DFT results

MgAl2GeN4 [I-4] / vdW-DF-cx / energy of formation: -1.21 eV per atom
tetragonal LaTlO2Cl2 [P4mm] / HSE / calculated least direct gap: 1.60 eV
AlB2-type HfB2 [P6/mmm], at 5 GPa / GGA-PBEsol / lowest optical phonon at the zone centre (negative if imaginary): 462.6 cm⁻¹ / resistivity from phonons at 300 K (in the basal plane): 4.099 μΩ cm / resistivity from phonons at 300 K (along c): 5.095 μΩ cm / electron-phonon coupling constant λ: 0.118 / electrons' mean free path at 300 K: 52.31 nm [observed: HfB2 (P6/mmm) at ambient pressure: resistivity = 8.8 μΩ cm (293 K), resistivity = 11 μΩ cm]
orthorhombic Ir4KGe2 [Cmmm] / r²SCAN / volume: 17.2 Å³ per atom
WSe2, doped with 10^18.3 cm⁻³ Nb, grown at 480 °C with anion share 0 / VASP (PBEsol with hybrid band edges) / log10 of the holes per cm³: 17.62 / acceptor level: 0.139 eV / supersaturation: -0.454 eV
orthorhombic FeOCl [Pmmn] / GGA-PBE / density: 3.21 g/cm³ / energy above competing phases: 0 meV/atom / cohesive energy: 4.21 eV/atom [observed: density = 3.606 g/cm³ (single crystal, X-ray density)]
trigonal Zr2MoC2N [P3m1] / GGA-PBEsol / lowest optical phonon at the zone centre (negative if imaginary): 122.6 cm⁻¹
tetragonal MoGeSi [P4/nmm] / PET-OMat-S (machine-learned potential) / lowest optical phonon at the zone centre (negative if imaginary): 147.2 cm⁻¹
rhombohedral HgSrO2 [R-3m] / GGA-PBEsol / calculated smallest direct gap: 2.863 eV
orthorhombic CuThRbS3 [Cmcm] / r²SCAN (remark: doubtful) / hole mass (harmonic mean over directions): 1.129 m_e
monoclinic NbFeLiO4 [Cm] / r2SCAN+U / density: 4.67 g/cm³ / energy above competing phases: 43 meV/atom
tetragonal CoScGeH [P4/nmm] / r²SCAN / energy above competing phases: -10 meV/atom
cubic KBH4 [F-43m] / GGA-PBEsol / density: 1.11 g/cm³ [observed: density = 1.178 g/cm³ (cubic)]
(010) monoclinic LaBa2SbO6 surface [C2/m], 9.1 Å film / PBE0@PBE / surface ionization energy: 6.69 eV
BaRuSi [P4/nmm] / GGA-PBE / energy of formation: -0.56 eV per atom
rhombohedral In2O3 / Boltzmann equation in r2SCAN / mean lattice thermal conductivity in r2SCAN at 300 K: 15.95 W/(m K) [observed: In2O3 (Ia-3): thermal conductivity = 10 W/(m K) (ceramic, 298 K, approximate value)]